Calculated properties

molybdenum vanadium carbide MoVC (I-42d) by r2SCAN meta-GGA => volume of the conventional unit cell 285.3 Å³, number of atoms in the cell 24, volume per atom 11.89 Å³
rock-salt CaS by DFT (PBEsol) => volume of the conventional unit cell 179.3 Å³, number of formula units Z 4, volume per atom 22.42 Å³
HgZnSTe (R3m) by r2SCAN meta-GGA => volume of the conventional unit cell (hexagonal axes) 325.8 Å³, number of formula units Z 3
KDP-type NH₆AsO₄ by PBE0 => volume of the conventional unit cell (Z = 4) 465.6 Å³, volume per atom 9.700 Å³
ordered Hf₀.₅Zr₀.₅O₂ (I-4m2) by PET-OMat-S (machine-learned potential) => volume of the conventional unit cell (12 atoms) 172.4 Å³, volume per atom 14.36 Å³
vanadium fluoride V₃F₈ (R-3) by r2SCAN+U => volume of the conventional unit cell (hexagonal axes, 33 atoms) 397.3 Å³
intermetallic PrAgPb (P6₃mc) by DFT (PBEsol) (remark: not the ground state) => volume of the conventional unit cell 152.5 Å³, number of formula units Z 2
MnGa₂SiO₆ (P-6m2) by SevenNet-0 (machine-learned potential) => volume of the conventional unit cell 113.3 Å³, number of formula units Z 1